{"formula": "tetragonal AuBaSF", "sg": "#129", "xc": "DFT (PBEsol)", "remark": "without LO-TO splitting", "highest phonon wavenumber at q = 0 (without LO–TO splitting) [1/cm]": 280}
{"formula": "hexagonal AlGe₂Br₄F₃", "sg": "#187", "xc": "rev-vdW-DF2", "D_calc [g/cc]": 3.81, "Fermi-level density of states [per eV per atom]": 0.077}
{"formula": "tetragonal CaLi₂GeO₄", "sg": "#121", "xc": "HSE06 hybrid DFT", "calculated band gap [eV]": 6.21}
{"formula": "gamma-GaSe", "sg": "#160", "case": "2D slab, 1 layer thick", "xc": "SevenNet-0+D3(BJ) (machine-learned potential)", "cleaving energy [J m-2]": 0.31}
{"formula": "trigonal TaHf₂C₃", "sg": "#164", "xc": "DFT (PBEsol)", "heat of formation [eV/atom]": -0.93}
{"formula": "orthorhombic Zr₃C₂", "sg": "#70", "xc": "a learned potential, Reuss's bound at 300 K, on a structure that the potential relaxed and DFT didn't", "Reuss bulk modulus at room temperature from a machine-learning interatomic potential [GPa]": 165.5}
{"formula": "Al", "sg": "Fm-3m", "xc": "PBEsol, Reuss's bound at 300 K", "Reuss-averaged bulk modulus at room temperature (PBEsol) [GPa]": 75, "lab value": "bulk modulus 75.5 GPa (293 K)"}
{"formula": "monoclinic ordered RbIn₀.₅Al₀.₅F₃", "sg": "#8", "xc": "r²SCAN+rVV10", "magnetization M [μB/atom]": 0.00}